First-principles data

C18H19N (space group C2) / r²SCAN+rVV10 / elastic tensor component C11: 16.7 GPa / elastic tensor component C12: 7.7 GPa / elastic tensor component C13: 2.8 GPa / elastic tensor component C22: 15.5 GPa / elastic tensor component C23: 5.4 GPa / elastic tensor component C33: 35.3 GPa
Zn2Au4LaCa (space group P4/mmm) / r2SCAN (remark: elastically unstable) / elastic tensor component C11: 52.5 GPa / elastic tensor component C12: 104 GPa / elastic tensor component C13: 66.6 GPa / elastic tensor component C33: 97.7 GPa / elastic tensor component C44: -33.4 GPa / elastic tensor component C66: 10.0 GPa
Ba2YTe3 (space group C2/m) / r²SCAN+rVV10 / elastic tensor component C46: 16.5 GPa
GdTaO4 (space group Cmc21) / r2SCAN / elastic tensor component C11: 382 GPa / elastic tensor component C12: 62.6 GPa / elastic tensor component C13: 113 GPa / elastic tensor component C22: 121 GPa / elastic tensor component C23: 59.5 GPa / elastic tensor component C33: 239 GPa